Task: estimate the a photodiode's simulation (drift-diffusion, with HSE06's gap and AMSET on r2SCAN's bands) result for ZnGeSe3 (I-42d) (wavelength: 470, thickness: 500, diameter: 20, bias: 1.2, gap: HSE06, bands: semilocal).
Answer: photodiode bandwidth 30.59 GHz, quantum efficiency at 470 nm 100 %, bandwidth-efficiency product 30.45 GHz and saturation current density 4616.6 A/cm²